Computed values

| crystal | symmetry | theory | G [GPa] | Young's modulus [GPa] | Poisson's ratio ν | D_calc [g cm⁻³] | bulk modulus (K) [GPa] | universal anisotropy index (5G_V/G_R + K_V/K_R − 6) |
|---|---|---|---|---|---|---|---|---|
| AgMgSe2 | P4/mmm, #123 | r2SCAN meta-GGA | 34.3 | 89.0 | 0.30 | 5.86 | 73.1 | 0.41 |